First-principles data

Q: What does r²SCAN+rVV10 give for the lithium bismuth telluride LiBi2Te4 (space group R-3m)?
A: The net magnetic moment is 0.00 μB per formula unit.

Task: estimate the HSE result for NdSBr (space group P21/c) (remark: other calculations of this phase find no net moment).
Answer: net magnetic moment 3.0 μB/formula unit

Q: What does PBE0 give for barium nickel tantalate (space group P-3m1) (remark: in its own antiferromagnetic order)?
A: The magnetic moment is 0.00 μB/formula unit.

Q: What does r²SCAN give for the hafnium zirconium carbide HfZr5C4 (space group C2/m)?
A: The net moment per formula unit is 0.00 μB.

Q: What does r²SCAN give for Nb2Cu2Be15 (space group R-3m)?
A: The magnetic moment is 0.00 μB/formula unit.

Q: What does r²SCAN+U give for the rubidium titanium fluoride RbTiF4 (space group Cmcm)?
A: The total magnetic moment is 0.00 μB/formula unit.

Q: What does r²SCAN+rVV10 give for the lithium iron telluride Li2FeTe2 (space group Ibam)?
A: The magnetic moment is 0.00 μB/formula unit.

Q: What does r²SCAN give for In2N4SiZn (space group Pc)?
A: The total magnetic moment is 0.00 μB per formula unit.